Q: What does HSE12 give for RuCoNiAl3 (P4mm)?
A: The cell volume V is 72.16 Å³ and the number of atoms in the cell is 6.

Q: What does SCAN+rVV10 give for In2AlNP2 (I-4m2)?
A: The cell volume V is 240.7 Å³, the number of formula units Z is 2 and the volume per atom is 20.06 Å³.

Task: estimate the GGA-PBEsol result for CaSnZr2O6 (P4/mmm).
Answer: cell volume V 138.9 Å³ and number of atoms in the cell 10

Q: What does SCAN give for FeSi2 (P4_2/mnm)?
A: The cell volume V is 86.18 Å³ and the number of atoms in the cell is 6.

Task: estimate the optB88-vdW result for ScGaSb2 (R-3m).
Answer: cell volume V (hexagonal axes) 305.4 Å³, number of atoms in the cell 12 and volume per atom 25.45 Å³

Task: estimate the vdW-DF3-opt1 result for CdHgZn2Te2Se2 (P2).
Answer: cell volume V 227.3 Å³, number of formula units Z 1 and volume per atom 28.41 Å³

Q: What does r²SCAN give for GdNiBC (P4/nmm)?
A: The cell volume V (8 atoms) is 98.48 Å³.

Q: What does GGA-PBE give for Bi2O2Se (I4/mmm)?
A: The cell volume V is 195.1 Å³ and the number of formula units Z is 2.

Q: What does r2SCAN+U give for Nd2AlVO6 (P21/c)?
A: The cell volume V is 226.0 Å³ and the number of formula units Z is 2.

Q: What does SevenNet-0 (machine-learned potential) give for La6Co2Ni (P-31m) (remark: doubtful: it relaxed to a cell whose proportions differ from the given one's by over 8%)?
A: The cell volume V is 277.1 Å³ and the number of formula units Z is 1.

Q: What does r²SCAN give for Ca2CdSb2 (Cmc2_1)?
A: The cell volume V (Z = 4) is 602.5 Å³.

Q: What does r2SCAN+SOC give for Ag2ZnSiSTe3 (Cm)?
A: The cell volume V (16 atoms) is 438.3 Å³.

Task: estimate the LDA result for BeAl (P-6m2).
Answer: cell volume V 24.73 Å³, number of formula units Z 1 and volume per atom 12.37 Å³

Task: estimate the GGA-PBEsol result for BaIrPtO6 (P312) (remark: doubtful).
Answer: cell volume V 134.6 Å³, number of formula units Z 1 and volume per atom 14.95 Å³

Q: What does WC give for MnNiSn (F-43m)?
A: The cell volume V is 194.4 Å³ and the number of formula units Z is 4.

Task: estimate the r²SCAN result for Rb2Sn2O3 (P4_2/nnm).
Answer: cell volume V 649.6 Å³, number of atoms in the cell 28 and volume per atom 23.20 Å³

Task: estimate the r²SCAN result for Li2TiAg2 (P4/nmm).
Answer: cell volume V 165.4 Å³ and number of atoms in the cell 10

Q: What does rev-vdW-DF2 give for GeSn3O8 (Cmmm)?
A: The cell volume V (24 atoms) is 287.1 Å³.

Q: What does GFN1-xTB (tight binding) give for InGa2P2As (I-4m2)?
A: The cell volume V is 283.8 Å³ and the number of formula units Z is 2.

Q: What does GGA-PBEsol give for Zr8Au4Zn3Hg (Immm)?
A: The cell volume V is 597.3 Å³ and the number of formula units Z is 2.

Task: estimate the GGA-PBE result for LuNi2 Laves phase (Fd-3m).
Answer: cell volume V 355.4 Å³ and number of atoms in the cell 24

Q: What does HSE06+D3 give for LuOCl (Pmmn)?
A: The cell volume V is 121.1 Å³ and the number of formula units Z is 2.

Task: estimate the r²SCAN result for YZrIn6 (P4/mmm).
Answer: cell volume V (Z = 1) 187.4 Å³

Task: estimate the r2SCAN+rVV10 result for Ca6MoO8 (Fm-3m).
Answer: cell volume V 840.0 Å³, number of atoms in the cell 60 and volume per atom 14.00 Å³

Q: What does SevenNet-l3i5 (machine-learned potential) give for Sc2GaAlO6 (P-6m2)?
A: The cell volume V is 109.7 Å³ and the number of formula units Z is 1.

Task: estimate the HSE result for YIn3C3 (P63/mmc).
Answer: cell volume V (Z = 2) 226.3 Å³

Task: estimate the GGA-PBEsol result for K2SeCl4I2 (I4/mmm).
Answer: cell volume V 555.5 Å³ and number of atoms in the cell 18

Q: What does PET-OMat-S+D3(BJ) (machine-learned potential) give for Ag3AsS4 (Pmn2_1)?
A: The cell volume V is 346.5 Å³ and the number of atoms in the cell is 16.

Q: What does r2SCAN+SOC give for HfZr3Pd2 (P4mm)?
A: The cell volume V is 118.9 Å³, the number of formula units Z is 1 and the volume per atom is 19.82 Å³.

Task: estimate the LDA result for Ti3O5 (Cmcm).
Answer: cell volume V 351.5 Å³ and number of formula units Z 4

Q: What does MACE-MPA-0 (machine-learned potential) give for Co2NiGa (P4/mmm)?
A: The cell volume V (4 atoms) is 46.43 Å³.

Q: What does r²SCAN give for La2Fe5Ni12 (P6_3/mmc)?
A: The cell volume V is 503.5 Å³ and the number of formula units Z is 2.